r2SCAN with spin–orbit coupling predicts that conduction-band electrons in WScN₃ [P2₁/m] has a peak relaxation-time-normalized power factor at 300 K with S at least 100 μV K⁻¹ in absolute value of 3.7 ×10¹⁰ W/(m K² s) and a peak relaxation-time-normalized power factor at 600 K with S at least 100 μV K⁻¹ in absolute value of 18 ×10¹⁰ W/(m K² s).
HSE06 with spin–orbit coupling gives conduction-band electrons in BiSe₂ (bismuth diselenide) [C2/m] a peak relaxation-time-normalized power factor at 300 K with S at least 100 μV K⁻¹ in absolute value of 2.6 ×10¹⁰ W/(m K² s), a peak relaxation-time-normalized power factor at 600 K with S at least 100 μV K⁻¹ in absolute value of 7.0 ×10¹⁰ W/(m K² s) and a peak relaxation-time-normalized power factor at 900 K with S at least 100 μV K⁻¹ in absolute value of 24 ×10¹⁰ W/(m K² s).
r2SCAN with spin–orbit coupling gives conduction-band electrons in CuGaS₂ (copper gallium sulfide) [Pmn2₁] (remark: The undoped crystal's own electrons and holes change the coefficient by 10 μV/K or more up to 10¹⁸ per cm³ at 300 K, up to 10¹⁹ at 600 K and up to 10¹⁹ at 900 K, and the second set's often at heavier doping and lower temperature too. Those values hang on the gap, and on giving electrons and holes the same relaxation time. r2SCAN can close a real gap. HSE06 gives these bands a gap of 0.73 eV) a (S²σ/τ)_max at T = 300 K of 1.6 ×10¹⁰ W/(m K² s), a (S²σ/τ)_max at T = 600 K of 9.5 ×10¹⁰ W/(m K² s) and a (S²σ/τ)_max at T = 900 K of 23 ×10¹⁰ W/(m K² s).
HSE06 with spin–orbit coupling predicts that electrons in Cd4Al6O12Te [I-43m] has a (S²σ/τ)_max at T = 300 K of 2.5 ×10¹⁰ W/(m K² s), a (S²σ/τ)_max at T = 600 K of 6.8 ×10¹⁰ W/(m K² s) and a (S²σ/τ)_max at T = 900 K of 12 ×10¹⁰ W/(m K² s).
r2SCAN with spin–orbit coupling gives electrons in LaOBr [P4/nmm] a (S²σ/τ)_max at T = 300 K of 4.0 ×10¹⁰ W/(m K² s), a (S²σ/τ)_max at T = 600 K of 10 ×10¹⁰ W/(m K² s) and a (S²σ/τ)_max at T = 900 K of 15 ×10¹⁰ W/(m K² s).
HSE06 with spin–orbit coupling predicts that conduction-band electrons in CdBeSi₂P₄ [I-4] has a (S²σ/τ)_max at T = 300 K of 12 ×10¹⁰ W/(m K² s), a (S²σ/τ)_max at T = 600 K of 34 ×10¹⁰ W/(m K² s) and a (S²σ/τ)_max at T = 900 K of 64 ×10¹⁰ W/(m K² s).
r2SCAN with spin–orbit coupling predicts that p-type carriers in CdCu₂SiSe₄ [I-42m] (remark: The undoped crystal's own electrons and holes change the coefficient by 10 μV/K or more up to 10¹⁹ per cm³ at 900 K, and the second set's often at heavier doping and lower temperature too. Those values hang on the gap, and on giving electrons and holes the same relaxation time. r2SCAN usually makes a gap too narrow. HSE06 gives these bands a gap of 1.45 eV) has a (S²σ/τ)_max at T = 300 K of 18 ×10¹⁰ W/(m K² s), a (S²σ/τ)_max at T = 600 K of 55 ×10¹⁰ W/(m K² s) and a (S²σ/τ)_max at T = 900 K of 81 ×10¹⁰ W/(m K² s).
HSE06 with spin–orbit coupling gives p-type carriers in Ca₄N₂S [Cmcm] a (S²σ/τ)_max at T = 300 K of 10 ×10¹⁰ W/(m K² s), a (S²σ/τ)_max at T = 600 K of 21 ×10¹⁰ W/(m K² s) and a (S²σ/τ)_max at T = 900 K of 28 ×10¹⁰ W/(m K² s).
HSE06 with spin–orbit coupling gives p-type carriers in ZrGaBiO₅ [C2/c] a (S²σ/τ)_max at T = 300 K of 9.6 ×10¹⁰ W/(m K² s), a (S²σ/τ)_max at T = 600 K of 26 ×10¹⁰ W/(m K² s) and a (S²σ/τ)_max at T = 900 K of 37 ×10¹⁰ W/(m K² s).
HSE06 with spin–orbit coupling predicts that holes in AgAlSnSe4 [I-4] has a (S²σ/τ)_max at T = 300 K of 20 ×10¹⁰ W/(m K² s), a (S²σ/τ)_max at T = 600 K of 35 ×10¹⁰ W/(m K² s) and a (S²σ/τ)_max at T = 900 K of 42 ×10¹⁰ W/(m K² s).
HSE06 with spin–orbit coupling gives conduction-band electrons in Hf₃Lu₄O₁₂ [P-1] a (S²σ/τ)_max at T = 300 K of 7.2 ×10¹⁰ W/(m K² s), a (S²σ/τ)_max at T = 600 K of 17 ×10¹⁰ W/(m K² s) and a (S²σ/τ)_max at T = 900 K of 22 ×10¹⁰ W/(m K² s).
HSE06 with spin–orbit coupling predicts that conduction-band electrons in antiperovskite BiMg₃N has a peak relaxation-time-normalized power factor at 300 K with S at least 100 μV K⁻¹ in absolute value of 5.8 ×10¹⁰ W/(m K² s), a peak relaxation-time-normalized power factor at 600 K with S at least 100 μV K⁻¹ in absolute value of 18 ×10¹⁰ W/(m K² s) and a peak relaxation-time-normalized power factor at 900 K with S at least 100 μV K⁻¹ in absolute value of 54 ×10¹⁰ W/(m K² s).
HSE06 with spin–orbit coupling gives p-type carriers in HfMgF₆ [R-3] (remark: The holes are so heavy that they may hop rather than move in bands, which the calculation assumes) a (S²σ/τ)_max at T = 300 K of 30 ×10¹⁰ W/(m K² s), a (S²σ/τ)_max at T = 600 K of 38 ×10¹⁰ W/(m K² s) and a (S²σ/τ)_max at T = 900 K of 39 ×10¹⁰ W/(m K² s).
HSE06 with spin–orbit coupling gives holes in ZrC5H5Br3 [P-1] a (S²σ/τ)_max at T = 300 K of 5.0 ×10¹⁰ W/(m K² s), a (S²σ/τ)_max at T = 600 K of 7.2 ×10¹⁰ W/(m K² s) and a (S²σ/τ)_max at T = 900 K of 7.2 ×10¹⁰ W/(m K² s).
r2SCAN with spin–orbit coupling predicts that holes in Ba3MgTa2O9 [P-3m1] has a (S²σ/τ)_max at T = 300 K of 34 ×10¹⁰ W/(m K² s), a (S²σ/τ)_max at T = 600 K of 51 ×10¹⁰ W/(m K² s) and a (S²σ/τ)_max at T = 900 K of 58 ×10¹⁰ W/(m K² s).
HSE06 with spin–orbit coupling gives conduction-band electrons in PbO (lead(II) oxide) [Pnma] a peak relaxation-time-normalized power factor at 300 K with S at least 100 μV K⁻¹ in absolute value of 9.2 ×10¹⁰ W/(m K² s).
r2SCAN with spin–orbit coupling gives conduction-band electrons in NbYCa₂O₆ [P2₁/c] a (S²σ/τ)_max at T = 300 K of 20 ×10¹⁰ W/(m K² s), a (S²σ/τ)_max at T = 600 K of 43 ×10¹⁰ W/(m K² s) and a (S²σ/τ)_max at T = 900 K of 55 ×10¹⁰ W/(m K² s).
r2SCAN with spin–orbit coupling predicts that conduction-band electrons in TiBa₂S₄ [Pnma] has a peak relaxation-time-normalized power factor at 300 K with S at least 100 μV K⁻¹ in absolute value of 4.2 ×10¹⁰ W/(m K² s).
r2SCAN with spin–orbit coupling predicts that p-type carriers in HgCs₂Se₂ [Pbam] has a (S²σ/τ)_max at T = 300 K of 10 ×10¹⁰ W/(m K² s), a (S²σ/τ)_max at T = 600 K of 19 ×10¹⁰ W/(m K² s) and a (S²σ/τ)_max at T = 900 K of 23 ×10¹⁰ W/(m K² s).
r2SCAN with spin–orbit coupling predicts that conduction-band electrons in In₆PtSi₂O₉ [Fm-3m] has a (S²σ/τ)_max at T = 300 K of 8.0 ×10¹⁰ W/(m K² s), a (S²σ/τ)_max at T = 600 K of 22 ×10¹⁰ W/(m K² s) and a (S²σ/τ)_max at T = 900 K of 37 ×10¹⁰ W/(m K² s).
r2SCAN with spin–orbit coupling predicts that conduction-band electrons in rhombohedral pyrochlore Zn₂La₃Sb₃O₁₄ has a (S²σ/τ)_max at T = 300 K of 2.5 ×10¹⁰ W/(m K² s), a (S²σ/τ)_max at T = 600 K of 7.0 ×10¹⁰ W/(m K² s) and a (S²σ/τ)_max at T = 900 K of 12 ×10¹⁰ W/(m K² s).
r2SCAN with spin–orbit coupling predicts that electrons in ilmenite CdTiO3 [R-3] has a (S²σ/τ)_max at T = 300 K of 23 ×10¹⁰ W/(m K² s), a (S²σ/τ)_max at T = 600 K of 38 ×10¹⁰ W/(m K² s) and a (S²σ/τ)_max at T = 900 K of 42 ×10¹⁰ W/(m K² s).
HSE06 with spin–orbit coupling gives p-type carriers in VCu₃Se₂S₂ [Cmm2] a (S²σ/τ)_max at T = 300 K of 15 ×10¹⁰ W/(m K² s), a (S²σ/τ)_max at T = 600 K of 40 ×10¹⁰ W/(m K² s) and a (S²σ/τ)_max at T = 900 K of 60 ×10¹⁰ W/(m K² s).
r2SCAN with spin–orbit coupling predicts that p-type carriers in Sc₂ZnO₄ [Fd-3m] has a (S²σ/τ)_max at T = 300 K of 23 ×10¹⁰ W/(m K² s), a (S²σ/τ)_max at T = 600 K of 52 ×10¹⁰ W/(m K² s) and a (S²σ/τ)_max at T = 900 K of 68 ×10¹⁰ W/(m K² s).
r2SCAN with spin–orbit coupling gives conduction-band electrons in ordered Mg₀.₂₅Hg₀.₇₅Te [P-43m] (remark: The undoped crystal's own electrons and holes change the coefficient by 10 μV/K or more up to 10¹⁸ per cm³ at 600 K and up to 10¹⁸ at 900 K, and the second set's often at heavier doping and lower temperature too. Those values hang on the gap, and on giving electrons and holes the same relaxation time. r2SCAN usually makes a gap too narrow. HSE06 gives these bands a gap of 0.48 eV) a (S²σ/τ)_max at T = 300 K of 0.56 ×10¹⁰ W/(m K² s), a (S²σ/τ)_max at T = 600 K of 1.9 ×10¹⁰ W/(m K² s) and a (S²σ/τ)_max at T = 900 K of 4.7 ×10¹⁰ W/(m K² s).
r2SCAN with spin–orbit coupling gives holes in MgGaAlSe4 [I-4] a (S²σ/τ)_max at T = 300 K of 12 ×10¹⁰ W/(m K² s), a (S²σ/τ)_max at T = 600 K of 29 ×10¹⁰ W/(m K² s) and a (S²σ/τ)_max at T = 900 K of 40 ×10¹⁰ W/(m K² s).
HSE06 with spin–orbit coupling gives electrons in rhombohedral Sb2Te3 [R-3m] a peak relaxation-time-normalized power factor at 600 K with S at least 100 μV K⁻¹ in absolute value of 12 ×10¹⁰ W/(m K² s).
HSE06 with spin–orbit coupling predicts that p-type carriers in Sc₂Te₃ (scandium(III) telluride) [P2₁/m] has a (S²σ/τ)_max at T = 300 K of 4.8 ×10¹⁰ W/(m K² s), a (S²σ/τ)_max at T = 600 K of 12 ×10¹⁰ W/(m K² s) and a (S²σ/τ)_max at T = 900 K of 21 ×10¹⁰ W/(m K² s).
r2SCAN with spin–orbit coupling gives p-type carriers in InI (indium(I) iodide) [Cmcm] a (S²σ/τ)_max at T = 300 K of 8.0 ×10¹⁰ W/(m K² s), a (S²σ/τ)_max at T = 600 K of 23 ×10¹⁰ W/(m K² s) and a (S²σ/τ)_max at T = 900 K of 38 ×10¹⁰ W/(m K² s).
HSE06 with spin–orbit coupling predicts that conduction-band electrons in AgP₃Se₆ [C2] has a (S²σ/τ)_max at T = 300 K of 6.3 ×10¹⁰ W/(m K² s), a (S²σ/τ)_max at T = 600 K of 19 ×10¹⁰ W/(m K² s) and a (S²σ/τ)_max at T = 900 K of 30 ×10¹⁰ W/(m K² s).
HSE06 with spin–orbit coupling predicts that p-type carriers in double perovskite CaBa₂TeO₆ has a (S²σ/τ)_max at T = 300 K of 33 ×10¹⁰ W/(m K² s), a (S²σ/τ)_max at T = 600 K of 55 ×10¹⁰ W/(m K² s) and a (S²σ/τ)_max at T = 900 K of 63 ×10¹⁰ W/(m K² s).
r2SCAN with spin–orbit coupling gives p-type carriers in MoBi₂O₆ [Cmce] (remark: The undoped crystal's own electrons and holes change the coefficient by 10 μV/K or more up to 10¹⁹ per cm³ at 600 K and up to 10²⁰ at 900 K, and the second set's often at heavier doping and lower temperature too. Those values, of which some even have their sign reversed, hang on the gap, and on giving electrons and holes the same relaxation time. r2SCAN usually makes a gap too narrow) a (S²σ/τ)_max at T = 300 K of 29 ×10¹⁰ W/(m K² s), a (S²σ/τ)_max at T = 600 K of 46 ×10¹⁰ W/(m K² s) and a (S²σ/τ)_max at T = 900 K of 52 ×10¹⁰ W/(m K² s).